First-principles data

## ordered InSe₀.₅S₀.₅ (Pm, no. 6), 2D slab, 1 layer
r2SCAN+D3(BJ) results
energy of cleavage: 0.25 J m⁻²

## ordered W₀.₅Mo₀.₅S₂ (Pmmn, no. 59), 2D slab, 1 layer
PBE+D3(BJ) results
energy of cleavage: 0.54 J m⁻²

## W2MoS5Se (Cm), sheet, 2 layers
PBE+D3(BJ) results
energy of cleavage: 0.57 J m⁻²

## CoC2N2S2 (C2/m), sheet, 1 layer
r2SCAN+rVV10 results
energy of cleavage: 0.26 J m⁻²

## Au₂SO₄ (Fddd, no. 70), 2D slab, 1 layer
r2SCAN+D3(BJ) results
energy of cleavage: 0.33 J m⁻²

## HfSn₂S₅Se (Cm, no. 8), 2D slab, 2 layers
PET-OMAD-S+D3(BJ) (machine-learned potential) results
energy of cleavage: 0.55 J m⁻²

## WS₂ (P6₃/mmc, no. 194), 2D slab, 5 layers
PET-OMAD-S+D3(BJ) (machine-learned potential) results
energy of cleavage: 0.96 J m⁻²

## MoSSe (Imm2, no. 44), 2D slab, 2 layers
PET-OMat-S+D3(BJ) (machine-learned potential) results
energy of cleavage: 0.55 J m⁻²

## 3R-NbSe₂ (R3m, no. 160), 2D slab, 2 layers
PBE+D3(BJ) results
energy of cleavage: 0.63 J m⁻²

## ZrSe₃ (P2₁/m, no. 11), 2D slab, 2 layers
PBE+D3(BJ) results
energy of cleavage: 0.45 J m⁻²

## ZrSSe (P3m1), sheet, 5 layers
PET-MAD-S 1.6+D3(BJ) (machine-learned potential) results
energy of cleavage: 0.34 J m⁻²

## α-Bi₂Te₃, 2D slab, 2 layers
r2SCAN+D3(BJ) results
energy of cleavage: 0.32 J m⁻²

## NbS2Cl2 (C2/m), sheet, 2 layers
PET-MAD-S 1.6+D3(BJ) (machine-learned potential) results
energy of cleavage: 0.30 J m⁻²

## HfSTe (P3m1), sheet, 2 layers
PBE+D3(BJ) results
energy of cleavage: 0.45 J m⁻²

## ordered GaTe₀.₂₅Se₀.₇₅ (P2/m, no. 10), 2D slab, 2 layers
PBE+D3(BJ) results
energy of cleavage: 0.29 J m⁻²

## hexagonal graphite (C), 2D slab, 5 layers
rev-vdW-DF2 results
energy of cleavage: 0.39 J m⁻²

## InGaSe3 (R3m), sheet, 1 layer
PET-OMat-S+D3(BJ) (machine-learned potential) results
energy of cleavage: 0.39 J m⁻²

## Hg₂AsI (R3m, no. 160), 2D slab, 1 layer
r2SCAN+D4 results
energy of cleavage: 0.24 J m⁻²

## 2H-WTe₂, 2D slab, 1 layer
vdW-DF-cx results
energy of cleavage: 0.40 J m⁻²

## BiSbSeTe2 (R3m), sheet, 2 layers
PBE+D3(BJ) results
energy of cleavage: 0.45 J m⁻²

## ordered InTe₀.₅Se₀.₅ (R3m, no. 160), 2D slab, 2 layers
PBE+D3(BJ) results
energy of cleavage: 0.32 J m⁻²

## ordered Sb₂S₁.₅Te₁.₅ (Cm, no. 8), 2D slab, 2 layers
MACE-MPA-0+D3(BJ) (machine-learned potential) results
energy of cleavage: 0.47 J m⁻²

## SnSb2Te4 (R-3m), sheet, 2 layers
optB88-vdW results
energy of cleavage: 0.38 J m⁻²

## α-TiNI (Pmmn, no. 59), 2D slab, 2 layers
DFT (LDA) results
energy of cleavage: 0.15 J m⁻²